Computed values

Formula  Symmetry  Functional  Result
monoclinic ordered WTe<sub>1.75</sub>S<sub>0.25</sub>  Pm  rVV10  cell volume (12 atoms) 312.9 Å³; volume per atom 26.07 Å³
monoclinic Pt<sub>2</sub>NiCoZr<sub>4</sub>  Pm  r²SCAN  cell volume (8 atoms) 142.6 Å³
tetragonal InIr<sub>2</sub>Sc  P4/mmm  PBEsol  cell volume 65.32 Å³; number of formula units Z 1
monoclinic ZrNa<sub>2</sub>S<sub>3</sub>  C2/m  r²SCAN  cell volume (Z = 4) 504.2 Å³
rhombohedral Pd<sub>3</sub>GeSe<sub>5</sub>  R3  PBEsol  cell volume (hexagonal axes, Z = 3) 513.1 Å³
monoclinic Rb<sub>2</sub>CsAsCl<sub>6</sub>  P2<sub>1</sub>/c  r2SCAN+rVV10  cell volume 653.4 Å³; number of formula units Z 2
tetragonal CuZnRu<sub>2</sub>Sc<sub>8</sub>  I4/mmm  PBEsol  cell volume 467.9 Å³; number of atoms in the cell 24
monoclinic In<sub>3</sub>Pd<sub>2</sub>  C2/m  r²SCAN  cell volume 200.4 Å³; number of atoms in the cell 10
orthorhombic Ni<sub>4</sub>Co<sub>2</sub>Sr<sub>3</sub>P<sub>6</sub>  Immm  r²SCAN  cell volume 501.9 Å³; number of atoms in the cell 30; volume per atom 16.73 Å³
monoclinic W<sub>2</sub>TaHfSi<sub>4</sub>C<sub>8</sub>  Cm  PET-MAD-S 1.6 (machine-learned potential)  cell volume (Z = 2) 385.6 Å³
alpha-CsSnI3  Pm-3m  SevenNet-l3i5 (machine-learned potential)  cell volume (5 atoms) 248.7 Å³
orthorhombic Bi<sub>2</sub>YLaO<sub>4</sub>Se<sub>2</sub>  Amm2  PBEsol  cell volume (Z = 2) 365.6 Å³; volume per atom 18.28 Å³